Computed values

Crystal	Space group	Theory	Remark	Result
Pt2CuAl3	#123	HISS	-	unit cell volume (Z = 1) 83.63 Å³; volume per atom 13.94 Å³
Zr2Si2AsTe	I4/mmm	r²SCAN	-	unit cell volume 508.8 Å³; number of atoms in the cell 24
ScHfSb	#129	r2SCAN+rVV10	-	unit cell volume (6 atoms) 135.5 Å³; volume per atom 22.58 Å³
Hf3Au4Sn4	#121	r²SCAN	-	unit cell volume 525.8 Å³; number of atoms in the cell 22; volume per atom 23.90 Å³
CsAsSe2	#8	HSE	-	unit cell volume (Z = 4) 735.8 Å³
VW2MoSi8	Pmmm	GGA-PBEsol	-	unit cell volume 157.5 Å³; number of formula units Z 1
Cu3Al	#71	PET-OMat-S (machine-learned potential)	-	unit cell volume 99.09 Å³; number of formula units Z 2; volume per atom 12.39 Å³
CdHgSSe	#46	Stillinger-Weber (force field)	-	unit cell volume 845.1 Å³; number of atoms in the cell 32; volume per atom 26.41 Å³
Zr2GeC MAX phase	P63/mmc	AM05	-	unit cell volume (8 atoms) 128.8 Å³
Fe2Pt2O7	#15	r2SCAN+U	-	unit cell volume 460.2 Å³; number of atoms in the cell 44
CaIr3P2	#74	r²SCAN	-	unit cell volume 381.6 Å³; number of atoms in the cell 24
AgBiPCl	#160	r2SCAN+D3(BJ)	-	unit cell volume (hexagonal axes, Z = 3) 280.2 Å³
Pd3AuTe8	#12	r2SCAN+rVV10	-	unit cell volume (Z = 2) 595.2 Å³
Co2PtN	#63	r²SCAN	-	unit cell volume 173.4 Å³; number of formula units Z 4
MnAuZn2	I-4m2	PET-OMat-S (machine-learned potential)	-	unit cell volume 122.1 Å³; number of atoms in the cell 8
SiGe	P63mc	GGA-PBEsol	-	unit cell volume (12 atoms) 254.8 Å³; volume per atom 21.23 Å³
OsSe6	#2	r2SCAN+rVV10	-	unit cell volume (Z = 1) 154.9 Å³; volume per atom 22.13 Å³
MnCoCuAl	P4mm	SevenNet-l3i5 (machine-learned potential)	not the ground state	unit cell volume 48.89 Å³; number of atoms in the cell 4
LaYCu2Si2	P-3m1	SevenNet-0 (machine-learned potential)	-	unit cell volume 120.1 Å³; number of formula units Z 1; volume per atom 20.02 Å³
Pa2BeB10	#139	r²SCAN	-	unit cell volume 246.7 Å³; number of formula units Z 2
Sc3Au2Cu	#164	HSE	-	unit cell volume 226.6 Å³; number of atoms in the cell 12
Mo2GeSi3	#8	r2SCAN+SOC	-	unit cell volume 165.3 Å³; number of formula units Z 2
NbC	#194	LAK	-	unit cell volume 54.92 Å³; number of atoms in the cell 4
Zr5MoRh4	#123	GGA-PBEsol	-	unit cell volume 173.5 Å³; number of atoms in the cell 10
delta-HfN	-	PBE+SOC	-	unit cell volume (Z = 4) 93.88 Å³; volume per atom 11.74 Å³
HfTi2S5Se	P3m1	HSE06+D3(BJ)	-	unit cell volume 173.5 Å³; number of atoms in the cell 9
Ti2NbCN2	P3m1	PET-OMAD-S (machine-learned potential)	-	unit cell volume 59.44 Å³; number of atoms in the cell 6; volume per atom 9.906 Å³
Ga4SnO8	C2/m	r2SCANh	-	unit cell volume 297.7 Å³; number of formula units Z 2
AgCuBi2	Immm	GGA-PBE	-	unit cell volume (8 atoms) 198.6 Å³; volume per atom 24.82 Å³
Ca2SiS8O28	#14	r²SCAN	-	unit cell volume 1038 Å³; number of atoms in the cell 78
CsCuZrSe3	#63	r2SCAN+rVV10	-	unit cell volume 632.4 Å³; number of atoms in the cell 24; volume per atom 26.35 Å³
gamma-TiAl	-	GGA-PBE	-	unit cell volume (2 atoms) 32.45 Å³